Computed values

HfNi5P2 [Immm] was studied in r2SCAN, where its interband imaginary permittivity ε″ at 3 eV equals 11 and its interband imaginary permittivity ε″ at 5 eV equals 7.3.